First-principles data

PBEsol run on BaAlGaSe4 (space group #40) finished: conventional cell volume (Z = 4) = 785.0 Å³, volume per atom = 28.04 Å³
r2SCAN run on BaSrAsF (space group #2) finished: unit cell volume (16 atoms) = 458.4 Å³
PET-OMat-S (machine-learned potential) run on Ca3W2N6 (space group I4/mmm) finished: unit-cell volume = 302.7 Å³, number of atoms in the cell = 22, volume per atom = 13.76 Å³
PBEsol run on Hf4Ag3Au5 (space group #107) finished: volume of the conventional unit cell (Z = 2) = 435.5 Å³
PET-OMat-S (machine-learned potential) run on NbTi3Si2Ge2 (space group #47) finished: conventional cell volume (8 atoms) = 126.4 Å³, volume per atom = 15.80 Å³
TM run on Mo3Pd (space group #223) finished: unit cell volume = 122.6 Å³, number of formula units Z = 2, volume per atom = 15.32 Å³
MACE-MPA-0 (machine-learned potential) run on YCd2 (space group #63) finished: volume of the conventional unit cell (Z = 4) = 295.8 Å³
r2SCAN+rVV10 run on LiTlAl2Te4 (space group I422) finished: conventional cell volume = 467.5 Å³, number of formula units Z = 2, volume per atom = 29.22 Å³
r2SCAN run on Hf6OsTe2 (space group P-62m) finished: unit-cell volume = 188.8 Å³, number of atoms in the cell = 9
PET-OMAD-S (machine-learned potential) run on Al5GaP5As (space group #1) finished: unit cell volume (Z = 1) = 249.4 Å³, volume per atom = 20.78 Å³
PBEsol run on Mg2Sc6NO (space group #225) finished: unit cell volume = 710.0 Å³, number of atoms in the cell = 40
r2SCAN run on Hf5In (space group #189) finished: conventional cell volume = 132.3 Å³, number of atoms in the cell = 6
r2SCAN run on Cr2Pd5Pt (space group #139) (remark: not the ground state) finished: unit cell volume (Z = 2) = 235.6 Å³
SevenNet-0 (machine-learned potential) run on NaC (space group Immm) finished: unit cell volume (Z = 4) = 144.4 Å³
PET-OMAD-S (machine-learned potential) run on Hg3SeTe2 (space group #156) finished: unit cell volume (6 atoms) = 196.1 Å³
rev-vdW-DF2 run on AgPdAuSiSe4 (space group #45) finished: conventional cell volume = 767.7 Å³, number of atoms in the cell = 32
PBEsol run on GaNbO4 (space group #115) finished: cell volume V = 60.97 Å³, number of formula units Z = 1
r2SCAN run on Ba2Nb2O7 (space group #36) finished: cell volume V = 659.6 Å³, number of formula units Z = 4
MACE-MPA-0 (machine-learned potential) run on AgPt2AsO4 (space group Immm) (remark: doubtful: it relaxed to a cell whose proportions differ from the given one's by over 8%) finished: volume of the unit cell = 202.3 Å³, number of formula units Z = 2
r2SCAN run on Sr2IrH5 (space group #129) finished: conventional cell volume (Z = 2) = 222.1 Å³
PET-MAD-S 1.6 (machine-learned potential) run on Ca3Mg6Sb2PAs3 (space group #157) finished: conventional cell volume = 370.1 Å³, number of formula units Z = 1
PBE run on AlIn2N3 (space group #164) finished: volume of the unit cell (6 atoms) = 68.94 Å³, volume per atom = 11.49 Å³
AM05 run on tetragonal TiIr finished: conventional cell volume = 29.10 Å³, number of formula units Z = 1
HSE06 run on SrZnIn (space group C2/m) finished: cell volume V (Z = 4) = 326.2 Å³